Computed values

r²SCAN gives Y4GeSiS2 [I-4m2] a mean atomic volume of 23.4 Å³ per atom.
SevenNet-0 (machine-learned potential) predicts that Sc3Cu4 [I4/mmm] (-1.6% (001) biaxial strain) has a mean atomic volume of 16.4 Å³ per atom.